At the PET-OMAD-S (machine-learned potential) level, TaSiGe2 in P3m1 shows a unit-cell volume of 88.23 Å³, a number of formula units Z of 1 and a volume per atom of 22.06 Å³.
According to DFT-PBE, cubic cobalt diselenide in Pa-3 has a unit-cell volume (Z = 4) of 200.3 Å³.
According to DFT-r2SCAN, W3V2CN4 in P3m1 has a unit-cell volume (10 atoms) of 96.12 Å³.
According to HSE06+D3(BJ), As4Te2S in R-3m has a unit-cell volume (hexagonal axes, Z = 3) of 473.4 Å³.
At the N12-SX level, L12 AgPt3 in Pm-3m shows a unit-cell volume (4 atoms) of 62.24 Å³.
At the rev-vdW-DF2 level, BiSnSbTe4 in R3m shows a unit-cell volume (hexagonal axes, 21 atoms) of 700.9 Å³ and a volume per atom of 33.38 Å³.
According to DFT-PBE, wurtzite magnesium selenide has a unit-cell volume of 110.5 Å³ and a number of atoms in the cell of 4.
At the DFT-PBEsol level, PtNiCo12Rh2 in I4/mmm shows a unit-cell volume (Z = 2) of 358.0 Å³.
At the r2SCAN+rVV10 level, C14H14N2S3 in P-1 shows a unit-cell volume of 688.4 Å³ and a number of atoms in the cell of 66.
At the DFT (LDA) level, CuSiAsS in R3m shows a unit-cell volume (hexagonal axes, 12 atoms) of 221.6 Å³.
According to r2SCAN+rVV10, Tb2SmK3S6 in C2/m has a unit-cell volume of 623.5 Å³ and a number of atoms in the cell of 24.
At the DFT-HSE06 level, Ca2NI in P63/mmc shows a unit-cell volume (Z = 2) of 181.9 Å³.
At the DFT-r2SCAN level, TaAl2CaS6 in P2_1 shows a unit-cell volume (80 atoms) of 1800 Å³.
At the DFT-HSE06 level, FeNi2SbO6 in R3 shows a unit-cell volume (hexagonal axes) of 312.0 Å³ and a number of formula units Z of 3.
According to optB88-vdW, HfSi2C3 in P3m1 has a unit-cell volume of 147.6 Å³ and a number of atoms in the cell of 12.
According to DFT-PBEsol, AlBiO3 in I4/mcm has a unit-cell volume of 213.5 Å³ and a number of atoms in the cell of 20.
At the DFT-PBE level, PtFe2Mn in Pmm2 shows a unit-cell volume of 107.4 Å³ and a number of atoms in the cell of 8.
According to DFT-PBE, CuPt-ordered In2PAs has a unit-cell volume (hexagonal axes) of 334.5 Å³ and a number of formula units Z of 3.
According to DFT-r2SCAN, ZnNiPr2 in P2_1/m has a unit-cell volume (8 atoms) of 194.3 Å³.
According to DFT (LDA), B2NAs in P-4m2 has a unit-cell volume (Z = 1) of 37.20 Å³ and a volume per atom of 9.301 Å³.
At the PET-OMAD-S (machine-learned potential) level, AuPdSc2 in P4/mmm shows a unit-cell volume of 72.47 Å³ and a number of atoms in the cell of 4.
At the DFT-r2SCAN level, Co2B (dicobalt boride) in I4/mcm shows a unit-cell volume of 103.2 Å³ and a number of formula units Z of 4.
At the DFT (LDA) level, Nb2VCN2 in Immm (remark: doubtful) shows a unit-cell volume (Z = 2) of 119.7 Å³.
At the DFT-r2SCAN level, Na9NTe3 in Pm-3m shows a unit-cell volume of 333.0 Å³ and a number of atoms in the cell of 13.